## Nb4GeB2As in P-6m2, hexagonal
r2SCAN results
heat of formation: -0.69 eV atom⁻¹

## C17H17NO2S in P-1, triclinic
r2SCAN+rVV10 results
heat of formation: -0.12 eV atom⁻¹

## Al5C3N in P63mc, hexagonal, -1% biaxial strain parallel to (0001)
PBEsol results
E_strained − E_unstrained: 3.141 meV/atom
direction-averaged in-plane stress σ_ip (positive for tension): -4.535 GPa

## Ta3Mo2B6 in Cmmm
r2SCAN results
imaginary part of the interband dielectric function at 0.5 eV: 83
imaginary part of the interband dielectric function at 0.75 eV: 51
imaginary part of the interband dielectric function at 1 eV: 41
imaginary part of the interband dielectric function at 1.25 eV: 30
imaginary part of the interband dielectric function at 1.5 eV: 27
imaginary part of the interband dielectric function at 2 eV: 20

## VMnO3-II
r2SCAN+U results
convex hull distance ΔE_hull: 57 meV/atom
theoretical density: 5.11 g cm⁻³

## SnAu2Mg7 in I4/mmm, tetragonal
r2SCAN results
main component V_zz of the EFG tensor at Sn: -2.39 ×10²¹ V/m²
Sn-site field-gradient asymmetry parameter: 0.00

## Ba2HoNbO6 in Fm-3m
r2SCAN results
valence-band separation E_v1 − E_v2: 0.00 eV

## (1 0 0)-oriented Ga2Ca3P4 surface in C2/c, monoclinic, outermost layer Ga, subsurface P, from the bulk band edges
HSE06 results
surface ionisation energy: 4.40 eV